Simulation summary

When B₃NaO₅ in P1, triclinic is calculated with DFT-r2SCAN, the total magnetic moment is 0.00 μB/formula unit. We ran DFT (LDA) on MnP₂S₆Sn in C2, monoclinic (remark: another spin order may be lower) and found that its net magnetic moment is 5.0 μB/formula unit. When the strontium rhodium cobalt nitride Sr₂RhCoN in P4/mmm, tetragonal is calculated with MS0 (remark: doubtful: the cell isn't fully relaxed; another spin order may be lower), the total magnetic moment is 2.29 μB/formula unit. When LaZr2Zn9 in R-3m is calculated with DFT-r2SCAN, the magnetic moment is 2.33 μB per formula unit. When HfTaCo4Al2 in R-3m is calculated with DFT-r2SCAN, the total moment μ_tot is 3.00 μB per formula unit. We ran DFT-r2SCAN on Nb2CrO6 in P42/mnm (remark: other calculations of this phase find no net moment) and found that its total magnetic moment per formula unit is 4.00 μB. When KAg2BS3 in Pmmn is calculated with r²SCAN+rVV10, the total magnetic moment is 0.00 μB/formula unit. When Co₁₆O₄₈SiZn₁₅ in P1, triclinic is calculated with DFT-HSE06, the magnetic moment is 0.00 μB per formula unit. We ran DFT-PBEsol on Mg2CuZnO4 in Amm2 (remark: another spin order may be lower) and found that its net moment per formula unit is 1.00 μB. We ran BLYP on the Ti-Nb-Co-Al compound TiNbCo₃Al₃ in Pmm2, orthorhombic (remark: another spin order may be lower) and found that its net moment is 1.92 μB/formula unit. We ran DFT-r2SCAN on fresnoite-type Ba₂Ge₂O₈Ti in P4bm, tetragonal and found that its total moment μ_tot is 0.00 μB per formula unit. When Ba5Mn5O14 in Ama2 is calculated with r²SCAN+U, the total spin moment is 0.00 μB/formula unit. When K₄Mo₂O₉ in Cm, monoclinic is calculated with r²SCAN+rVV10, the total magnetic moment is 0.00 μB per formula unit. We ran DFT-r2SCAN on the Hf-Mo-In compound Hf₂MoIn in Fm-3m, cubic and found that its total moment μ_tot is 0.00 μB per formula unit. When the Y-Mg-Fe compound YMg₁₄Fe in Amm2, orthorhombic is calculated with DFT-r2SCAN, the magnetic moment per formula unit is 2.43 μB. When Cs3RbCdCr3Br12 in R-3 is calculated with r²SCAN+rVV10, the magnetic moment is 12.0 μB per formula unit.